{"formula": "Heusler ScPd2Sn", "sg": "Fm-3m", "xc": "r²SCAN+rVV10", "unit cell volume (Z = 4) [Å³]": 276.2, "volume per atom [Å³]": 17.26}
{"formula": "Bi2Ga4O9", "sg": "Pbam", "xc": "rev-vdW-DF2", "cell volume V (Z = 2) [Å³]": 398.4}
{"formula": "CdSn3S4", "sg": "P4/mmm", "xc": "hybrid DFT (HSE06)", "unit-cell volume [Å³]": 188.8, "number of atoms in the cell": 8}
{"formula": "HfZrCoNi", "sg": "Amm2", "xc": "SevenNet-0 (machine-learned potential)", "conventional cell volume [Å³]": 130.7, "number of formula units Z": 2, "volume per atom [Å³]": 16.34}
{"formula": "Cs2FeO(PO4)", "sg": "Cc", "xc": "r²SCAN+U", "volume of the conventional unit cell (36 atoms) [Å³]": 695.5}
{"formula": "MgLaCuZn", "sg": "F-43m", "xc": "PET-MAD-S 1.6 (machine-learned potential)", "unit cell volume [Å³]": 336.8, "number of atoms in the cell": 16}
{"formula": "LiCr3O8", "sg": "C2/m", "xc": "r²SCAN+U", "unit cell volume (Z = 2) [Å³]": 280.8}
{"formula": "BaZn4Si3", "sg": "P4/mmm", "xc": "SevenNet-l3i5 (machine-learned potential)", "unit cell volume (Z = 1) [Å³]": 155.8, "volume per atom [Å³]": 19.48}
{"formula": "TiAg2Al3", "sg": "Pm", "xc": "DFT (PBEsol)", "cell volume (6 atoms) [Å³]": 96.34}
{"formula": "In2Ga5P7", "sg": "R3m", "xc": "DFT (r2SCAN)", "cell volume (hexagonal axes, Z = 3) [Å³]": 914.3}
{"formula": "InLiS", "sg": "C2/m", "xc": "MACE-MPA-0 (machine-learned potential)", "cell volume V [Å³]": 637.6, "number of atoms in the cell": 24}
{"formula": "Cd2Hg5S7", "sg": "R3m", "xc": "Stillinger-Weber (force field)", "unit-cell volume (hexagonal axes) [Å³]": 1052, "number of formula units Z": 3}
{"formula": "Ca2C", "sg": "Fm-3m", "xc": "PBEsol+SOC", "volume of the conventional unit cell (Z = 4) [Å³]": 239.3}
{"formula": "GeVCSn", "sg": "P3m1", "xc": "rev-vdW-DF2", "unit cell volume [Å³]": 71.65, "number of atoms in the cell": 4}
{"formula": "PdSn4", "sg": "Ccce", "xc": "DFT (PBEsol)", "unit-cell volume [Å³]": 471.2, "number of atoms in the cell": 20, "volume per atom [Å³]": 23.56}
{"formula": "NaMoSi2O6", "sg": "I41/acd", "xc": "DFT (r2SCAN)", "unit-cell volume (Z = 16) [Å³]": 2112}